DFT results

Ta2CO (P4/mmm)
functional: PBEsol
remark: without LO-TO splitting
top zone-centre optical mode: 538 cm-1

CaVO(AsO4) (P21, monoclinic)
functional: r2SCAN
E_hull: 111 meV atom⁻¹
crystal binding energy relative to isolated atoms: 5.34 eV/atom
crystallographic density D_x: 4.15 g cm⁻³

FrLuO2 (P63/mmc)
functional: r2SCAN
principal component of the electric field gradient at the oxygen site: -0.58 ×10²¹ V/m²
asymmetry parameter of the electric field gradient at O: 0.00
magnitude of the O quadrupole coupling constant: 0.356 MHz
O NQR frequency ν_NQR (highest line): 0.107 MHz

Bi3SbO7 (P-1, triclinic), N incorporated on the O sublattice, lattice site 2i, frac. coords [0.09, 0.93, 0.27]
functional: HSE06
ε(0/+) − E_v: 0.62 eV
E_c − ε(0/+): 2.91 eV
ε(-/0) − E_v: 0.80 eV
E_c − ε(-/0): 2.73 eV

Sc4Pd2CuAg (R-3m, rhombohedral)
functional: r2SCAN
stiffness coefficient c11: 155 GPa
stiffness coefficient c12: 85.7 GPa
stiffness coefficient c13: 80.2 GPa
stiffness coefficient c33: 159 GPa
stiffness coefficient c44: 32.1 GPa
stiffness coefficient c14: -4.8 GPa

SrNi4Si2 (I4/mcm, tetragonal)
functional: r2SCAN
Ni 3d orbital occupancy per atom: 8.9
occupied Ni 3d band centre relative to E_F: -1.99 eV
Si 3p orbital occupancy per atom: 3.3
occupied Si 3p band centre relative to E_F: -3.83 eV

TiW4SiB2 (I4/mcm), (112) surface
functional: r2SCAN
surface energy γ: 3.19 J/m2

C14H18Br2N2O2 (P21/c, monoclinic)
functional: r2SCAN + spin-orbit coupling
VB spin splitting: 0.00 meV
linear spin-splitting coefficient for holes: 0.00 eV Å
SOC-induced conduction-band spin splitting: 0.00 meV
spin-splitting strength α in the conduction band: 0.00 eV Å